Computed values

Kr (Im-3m, #229) was studied in DD-r2SCANH, where its calculated smallest direct gap equals 12.09 eV and its median energy of the optical transitions equals 17.54 eV. In experiments on Kr (solid, Fm-3m), the band gap is 11.61 eV.
octafluoronaphthalene (C10F8) (+1.6% uniaxial strain along [010]) was studied in rev-vdW-DF2, where its calculated smallest direct gap equals 2.978 eV.